{"compound": "ordered Hf0.5Ti0.5O2", "space_group": "Pmc2_1", "method": "DFT (LDA)", "unit cell volume [Å³]": 214.2, "number of atoms in the cell": 12}